Computed values

Task: estimate the HSE06+D3 result for Rb2Ca2Mg3(CO3)6 (R-3).
Answer: volume of the conventional unit cell (hexagonal axes, 93 atoms) 1057 Å³

Task: estimate the PET-MAD-S 1.6 (machine-learned potential) result for ScZrIn₆ (P4/mmm).
Answer: conventional cell volume 179.1 Å³, number of atoms in the cell 8 and volume per atom 22.39 Å³

Task: estimate the r2SCAN+rVV10 result for MnRh3Sb4 (C2/c).
Answer: volume of the unit cell (32 atoms) 622.4 Å³ and volume per atom 19.45 Å³

Q: What does rev-vdW-DF2 give for ScGe2GaTe5 (P3m1)?
A: The volume of the unit cell (Z = 1) is 250.7 Å³.

Task: estimate the PBE+D3(BJ) result for ReSeTe (P-6m2).
Answer: unit-cell volume 129.8 Å³ and number of atoms in the cell 6

Task: estimate the r2SCAN+U+rVV10 result for NiSnO₃ (nickel stannate) (R3̄).
Answer: unit cell volume (hexagonal axes, 30 atoms) 331.8 Å³

Q: What does HSE give for CuIn2AsTe2 (Cc)?
A: The volume of the unit cell is 718.3 Å³ and the number of atoms in the cell is 24.

Task: estimate the rVV10 result for C₅H₂BrI₂N (P2₁/c).
Answer: cell volume (44 atoms) 792.4 Å³ and volume per atom 18.01 Å³

Q: What does r²SCAN give for CaNi₂Ge₂ (I4/mmm)?
A: The volume of the unit cell is 163.5 Å³ and the number of formula units Z is 2.

Q: What does r²SCAN give for YbTaON2 (Pnma)?
A: The cell volume V is 240.8 Å³, the number of atoms in the cell is 20 and the volume per atom is 12.04 Å³.

Task: estimate the r²SCAN result for TaMoInC (P6̄m2).
Answer: conventional cell volume (8 atoms) 121.2 Å³

Q: What does GGA-PBEsol give for V₃Bi₂ (R3̄m)?
A: The volume of the unit cell (hexagonal axes) is 556.4 Å³ and the number of atoms in the cell is 30.

Q: What does LDA give for Cu₃Sn (I4/mmm)?
A: The cell volume V is 107.5 Å³, the number of atoms in the cell is 8 and the volume per atom is 13.43 Å³.

Task: estimate the r2SCAN+D4 result for Ba₆Se₃TeS₂ (C2/m).
Answer: cell volume V (24 atoms) 873.1 Å³ and volume per atom 36.38 Å³

Task: estimate the r²SCAN result for Cr₂OsO₆ (P4₂/mnm).
Answer: volume of the unit cell (18 atoms) 181.3 Å³

Q: What does AM05 give for SiOs (Pm3̄m)?
A: The unit cell volume is 25.16 Å³, the number of atoms in the cell is 2 and the volume per atom is 12.58 Å³.

Task: estimate the GGA-PBE result for stage-1 LiC₆.
Answer: cell volume V 60.55 Å³ and number of atoms in the cell 7

Q: What does r²SCAN give for Pd₆Zn (R3̄m)?
A: The unit cell volume (hexagonal axes) is 311.2 Å³ and the number of atoms in the cell is 21.

Task: estimate the optB86b-vdW result for B1 cesium fluoride.
Answer: cell volume (8 atoms) 214.2 Å³

Q: What does r²SCAN give for La₂ZnGaN₂ (P4mm)?
A: The unit cell volume is 107.9 Å³ and the number of atoms in the cell is 6.

Task: estimate the GGA-PBE result for Ti₃OS (Cmcm).
Answer: unit cell volume (Z = 4) 250.6 Å³

Q: What does revTPSS give for Ta₃Pt (P4/nmm)?
A: The unit cell volume (Z = 2) is 136.2 Å³ and the volume per atom is 17.02 Å³.

Task: estimate the GGA-PBEsol result for V₃N (P6̄m2).
Answer: cell volume (4 atoms) 44.38 Å³

Q: What does GGA-PBEsol give for Rh₃Ag₂Cu₂ (I4mm)?
A: The cell volume V (14 atoms) is 193.6 Å³.

Q: What does r²SCAN give for Sc₆Ru₈Ir₈Si₇ (Fm3̄m)?
A: The unit cell volume is 1757 Å³ and the number of formula units Z is 4.

Task: estimate the GGA-PBEsol result for ordered FeSn₀.₇₅Ge₀.₂₅ (P4/mmm).
Answer: unit cell volume (8 atoms) 111.4 Å³ and volume per atom 13.93 Å³

Q: What does rev-vdW-DF2 give for WOCl₂ (tungsten oxydichloride) (C2/m)?
A: The unit cell volume is 304.9 Å³ and the number of formula units Z is 4.

Q: What does PET-OMAD-S (machine-learned potential) give for Sc4InSnC2 (P-6m2)?
A: The volume of the unit cell is 143.3 Å³, the number of formula units Z is 1 and the volume per atom is 17.91 Å³.

Q: What does PET-MAD-S 1.6 (machine-learned potential) give for ilmenite-type zinc metasilicate?
A: The cell volume (hexagonal axes, 30 atoms) is 268.5 Å³.

Q: What does PBE+D2 give for zinc-blende SiGe?
A: The volume of the unit cell is 167.2 Å³ and the number of formula units Z is 4.

Task: estimate the GGA-PBEsol result for Tl2Au2Se3S (Amm2).
Answer: cell volume 408.5 Å³ and number of atoms in the cell 16

Task: estimate the MACE-MPA-0 (machine-learned potential) result for Pb5S2Se3 (C2/m).
Answer: unit cell volume 580.8 Å³, number of formula units Z 2 and volume per atom 29.04 Å³